Simulation summary

formula & space group & case & measured & theory & result \\
\hline
Ga$_5$N$_3$P$_2$ & R3m & biaxially strained by +3% in the (0001) plane, cell otherwise fixed & - & PBEsol & density of states within about 0.2 eV of the Fermi level 0.050 states/eV per atom; energy relative to the unstrained cell 21.21 meV/atom; mean in-plane stress, positive in tension 7.361 GPa \\
Sr$_2$MgSb$_2$ & Cmc2$_1$ & - & - & r2SCAN+rVV10 & rms displacement along one axis at 298 K (Sr) 0.123 Å; rms displacement along one axis at 298 K (Mg) 0.117 Å; rms displacement along one axis at 298 K (Sb) 0.110 Å \\
YAu$_4$Zn$_2$ & I4/mmm & - & - & r²SCAN & shear modulus 24.8 GPa; Young's modulus 69.9 GPa; Poisson ratio 0.41; density 13.2 g/cm³; hydrostatic bulk modulus 125 GPa; universal anisotropy index 1.5 \\
Ti2Ni9Al & P4/mmm & - & - & r²SCAN & magnetisation 0.043 T; spin polarisation at Fermi level -70 % \\
MnIn$_2$IO$_8$ & Cmmm & - & - & r²SCAN & mean Bader charge (Mn) 1.86 e; mean Bader charge (In) 2.05 e; mean Bader charge (I) 3.67 e; mean Bader charge (O) -1.20 e \\
La2AlSe & Cmcm & - & - & r2SCAN+rVV10 & interband ε2 (0.5 eV) 43; interband ε2 (0.75 eV) 38; interband ε2 (1 eV) 25; interband ε2 (1.25 eV) 15; interband ε2 (1.5 eV) 11; interband ε2 (2 eV) 10 \\
ordered CuInSe$_{1.5}$S$_{0.5}$ & C2 & H interstitial defect (H$_{i}$), Δμ at the growth limit of lowest defect ΔH$_f$ & - & r2SCAN with HSE06 band edges & formation energy with Fermi level in mid gap 1.39 eV \\
Ca2Al3O6F & P-1 & - & Ca2Al3O6F (hexagonal): refractive index 1.628 (at 589 nm, in the basal plane) & r2SCAN shifted to the HSE06 gap & refractive index at long wavelengths 1.62; electronic permittivity 2.64; refractive index at 589 nm 1.64; birefringence at long wavelengths 0.006; birefringence at 589 nm 0.007; Abbe number 63 \\
CuAgB$_2$S$_4$ & I-4 & - & - & LDA & lowest optical phonon at the zone centre (negative if imaginary) 69.83 cm⁻¹ \\
Zr2Ir4SnSi & C2/m & 2 + 2 superlattice & - & PBEsol & density of states within about 0.4 eV of the Fermi level 0.547 states/eV per atom \\
La4GeSbTe2 & P2/m & - & - & r2SCAN+rVV10 & absorption of a small sphere in water (400 to 700 nm) 12 μm²/μm³; absorption of a small sphere in water (700 to 1350 nm) 5.2 μm²/μm³ \\
YCrF$_6$ & Fm-3m & - & - & r2SCAN+U & distance to the next valence band of its spin 0.00 eV \\
Ba(SH)I & P6$_3$mc & - & - & r2SCAN+rVV10 & energy of formation -1.48 eV per atom \\
ErCu4Au & F-43m & - & - & r²SCAN & shear modulus 46.4 GPa; Young's modulus 125 GPa; Poisson ratio 0.35; density 11.9 g/cm³; hydrostatic bulk modulus 136 GPa; universal anisotropy index 0.01 \\
NbW$_2$MoS$_8$ & P3m1 & +2.4% axial strain in the [1-100] direction & - & HSE06 & calculated band gap 0.00 eV \\
HfRuGa & P-62m & - & - & r²SCAN & states at the Fermi level 0.27 per eV per atom \\